Calculated properties

- Zn0.4375Cd0.5625Se/CdS0.625Te0.375 heterojunction, strained to Zn0.4375Cd0.5625Se (001): HSE06 + spin-orbit coupling conduction band offset E_c(second layer) − E_c(first layer) -0.0626 eV, valence band offset E_v(first layer) − E_v(second layer) -0.582 eV, computed band gap of the first layer 1.69 eV, computed band gap of the second layer 1.04 eV
- Hg0.0625Mg0.9375S0.625Te0.375/In0.8125Al0.1875As heterojunction, strained to InP (110): HSE06 + spin-orbit coupling (remark: this method failed a lab check: barrier for electrons) conduction band offset E_c(second layer) − E_c(first layer) -0.884 eV
- CaZr0.25Sn0.75O3/KTaO3 on KTaO3(001): a dielectric-dependent hybrid + spin-orbit coupling (remark: this method failed a lab check: barrier for electrons) conduction band offset E_c(second layer) − E_c(first layer) -1.344 eV
- Ge/Si0.125Ge0.875 heterojunction, strained to Ge0.875Sn0.125 (001): HSE06 + spin-orbit coupling conduction band offset E_c(second layer) − E_c(first layer) 0.089 eV, valence band offset E_v(first layer) − E_v(second layer) 0.062 eV, computed band gap of the first layer 0.401 eV, computed band gap of the second layer 0.552 eV